When TaMoPt2 [P4/mmm] is calculated with DFT-r2SCAN, the electronic density of states N(E$_F$) with SO coupling is 0.87 per eV per atom.

When Fm-3m Co(110) on Fd-3m C(110), fit 3 is calculated with r2SCAN+rVV10 with HSE06 band edges (remark: this method failed a lab check: a barrier's change between two metals on one substrate), the Schottky barrier to the conduction band is 4.37 eV and the Schottky barrier to the valence band is 0.934 eV.

When monolayer GaTe contacted by Nb$_2$CS$_2$ is calculated with r2SCAN+rVV10, the unrelaxed work of adhesion is 0.272 J/m², the vertical distance between the monolayer and the surface is 3.45 Å, the contact work function is 5.94 eV and the vacuum level change (sheet-covered minus bare surface) is -0.678 eV.

We ran DFT-r2SCAN on Ni$_6$InBi [P4/mmm, no. 123] and found that its electronic DOS at the Fermi energy is 0.56 per eV per atom.

We ran DFT-r2SCAN on Zr$_4$CuAu [P4/mmm, no. 123] and found that its average net Bader charge per Cu atom is -1.28 e and its average net Bader charge per Au atom is -1.49 e.

We ran r2SCAN+rVV10 on amorphous SnO$_2$-ZnO-Al$_2$O$_3$-In$_2$O$_3$ (molar ratio 56:29.7:10.3:4) (remark: a learned potential made the glass; this method failed its lab check; its conductivities tend to be low) and found that its harmonic Allen-Feldman heat conductivity at 300 K is 0.806 W/(m K) and its thermal diffusivity coefficient at 300 K is 0.316 mm²/s.

We ran r2SCAN with HSE06 band edges on O vacancy in LaAgOS [P4/nmm] (remark: further charges may be stable; The perfect crystal gains by a distortion that a defect or a carrier set off in another calculation, so it is probably unstable at 0 K, and these numbers are for the undistorted form) and found that its emission FWHM at 300 K for hole capture in charge state +1 is 0.43 eV.

We ran r2SCAN+U on BaNiF$_5$ [Immm, no. 71] and found that its Ni quadrupolar coupling constant C$_Q$ (absolute value) is 17.6 MHz and its frequency of the uppermost Ni NQR line is 8.82 MHz.

When LaYCu2O2Te2 [P4mm] is calculated with DFT-PBEsol (remark: doubtful), the electron effective mass m* is 1.43 mₑ.

We ran vdW-DF-C09 on MgLaPt$_2$P$_2$ [P$\bar{3}$m1, no. 164] (lattice parameters set to MgLaNi$_2$P$_2$ values) and found that its DOS within ~0.2 eV of E$_F$ is 0.381 states/eV per atom.

When Heusler Pd$_2$HfAl [Fm$\bar{3}$m, no. 225] is calculated with DFT-r2SCAN, the Pd root mean square displacement (1D RMSD) at 0 K is 0.047 Å, the Hf root mean square displacement (1D RMSD) at 0 K is 0.034 Å and the Al root mean square displacement (1D RMSD) at 0 K is 0.054 Å.

When KZnPuSe$_3$ [Cmcm, no. 63] is calculated with r2SCAN+rVV10, the net magnetization is 0.83 μ_B/atom.

We ran DFT-r2SCAN on D022-TiGa$_3$ and found that its interband contribution to ε$_2$ at 0.5 eV is 19, its interband contribution to ε$_2$ at 0.75 eV is 18, its interband contribution to ε$_2$ at 1 eV is 12, its interband contribution to ε$_2$ at 1.25 eV is 15, its interband contribution to ε$_2$ at 1.5 eV is 21 and its interband contribution to ε$_2$ at 2 eV is 22.

When Zr$_4$NiCo [I422, no. 97] is calculated with mBEEF, the formation energy from the elements is -0.30 eV per atom.

When LaEu2B2N4 [Immm] is calculated with DFT-r2SCAN, the calculated band gap is 0.00 eV.

We ran r2SCAN with HSE06 band edges on amorphous HfO$_2$ with a MgPt metal gate (remark: a learned potential made the glass; doubtful) and found that its Schottky barrier to the valence band is 4.082 eV.

We ran DD-RSH-CAM on CO$_2$ [P4$_2$/mnm, no. 136] (under 4 GPa) and found that its calculated minimum direct band gap is 12.71 eV.

We ran HSE06+SOC on electron carriers in YKGeS₄ [P2₁] and found that its maximum S²σ/τ at 300 K is 10 ×10¹⁰ W/(m K² s), its maximum S²σ/τ at 600 K is 18 ×10¹⁰ W/(m K² s) and its maximum S²σ/τ at 900 K is 23 ×10¹⁰ W/(m K² s).

We ran r2SCAN+rVV10 on Ca$_2$MgAl [Fm$\bar{3}$m, no. 225] and found that its net magnetization is 0.00 μ_B/atom.

When SrRu$_3$O$_9$ [P2$_1$/m, no. 11] is calculated with DFT-r2SCAN, the 4d-projected local density of states at the Fermi level per eV per strontium atom is 0.023, the 4d-projected local density of states at the Fermi level per eV per ruthenium atom is 0.66 and the 2p-projected local density of states at the Fermi level per eV per oxygen atom is 0.32.

When Ba3In3Ga2 [P63/mmc] is calculated with vdW-DF, the DOS within ~0.4 eV of E$_F$ is 0.533 states/eV per atom.

When Ca$_2$FeO$_4$ [Cmce, no. 64] is calculated with r2SCAN+U, the average net Bader charge per Ca atom is 1.59 e, the average net Bader charge per Fe atom is 1.96 e and the average net Bader charge per O atom is -1.28 e.

When the (114) surface of Pt4Cu3Al [I4/mmm] is calculated with DFT-r2SCAN, the work function is 5.17 eV.

When Cs$_2$LiYI$_6$ [Fm$\bar{3}$m, no. 225] (uniaxial strain ∥ [110]: +2%, transverse dimensions constant) is calculated with DFT-PBEsol, the electron effective mass m* is 0.87 mₑ.